chalcopyrite magnesium germanium arsenide by r2SCAN meta-GGA => volume of the unit cell 394.6 Å³, number of formula units Z 4
PdCo in Cmcm by r2SCAN meta-GGA => unit cell volume 105.0 Å³, number of formula units Z 4
W10O29 in P2/m by HISS (remark: doubtful: the cell isn't fully relaxed) => unit cell volume 1057 Å³, number of formula units Z 2
body-centered cubic tin by GFN1-xTB (tight binding) => conventional cell volume (2 atoms) 39.17 Å³
PbCo6La12 in Im-3 by r2SCAN meta-GGA => unit-cell volume 1067 Å³, number of atoms in the cell 38
PbPt2Sc in Cmcm by HSE06 hybrid DFT => unit cell volume (Z = 4) 311.3 Å³, volume per atom 19.45 Å³
TiFe2Pb in Fm-3m by SCAN => cell volume V 223.8 Å³, number of formula units Z 4
TcReTi in P-3m1 by DFT (PBEsol) => conventional cell volume 86.76 Å³, number of atoms in the cell 6
Ca2Co3Si4 in Ibam by DFT (PBE) => unit-cell volume (Z = 4) 584.6 Å³
NiPtSi in P4/nmm by r²SCAN-L => unit cell volume 77.30 Å³, number of formula units Z 2, volume per atom 12.88 Å³
lithium gallium telluride in R-3m by r²SCAN+D4 => volume of the unit cell (hexagonal axes, 12 atoms) 292.6 Å³
HfMo2N3 in P-3m1 by DFT (PBE) => cell volume V (Z = 2) 129.1 Å³
KLaSn2Te6 in P4/mmm by PW91 => unit cell volume 390.6 Å³, number of atoms in the cell 10, volume per atom 39.06 Å³
Ni10PbSiAs2 in I4/mmm by HSE06 hybrid DFT => unit cell volume 345.2 Å³, number of atoms in the cell 28, volume per atom 12.33 Å³
FeTaGe in P-62m by r2SCAN meta-GGA => unit cell volume (Z = 3) 124.7 Å³, volume per atom 13.85 Å³
Mo12IrRh3 in Fm-3 by SevenNet-0 (machine-learned potential) => unit cell volume (64 atoms) 993.8 Å³
GaAlO3 in Pna21 by r2SCAN meta-GGA => unit cell volume (40 atoms) 384.4 Å³, volume per atom 9.610 Å³
In5NAs3Sb in R3m by BEEF-vdW => cell volume (hexagonal axes, 30 atoms) 859.3 Å³
Cs3Sr2CeSe6 in C2/m by r²SCAN+rVV10 => cell volume V 854.4 Å³, number of formula units Z 2
Be2GeSiP4 in I-4 by DFT (PBEsol) => unit cell volume 271.6 Å³, number of atoms in the cell 16, volume per atom 16.98 Å³
Sn2Sc2O7 in C2/m by DFT-LDA => unit-cell volume 309.9 Å³, number of formula units Z 2, volume per atom 14.09 Å³
Zr2HfO6 in P-3m1 by DFT (PBEsol) => volume of the unit cell 96.68 Å³, number of atoms in the cell 9, volume per atom 10.74 Å³
calcium hydroxide in P-3m1 by revPBE => volume of the conventional unit cell (5 atoms) 64.35 Å³
BaAu2Sn in R-3m by DFT (PBEsol) => volume of the conventional unit cell (hexagonal axes, Z = 3) 323.6 Å³